First-principles data

compound	space group	method	bulk modulus K [GPa]
monoclinic CuScTe₂	#10	r2SCAN+rVV10	53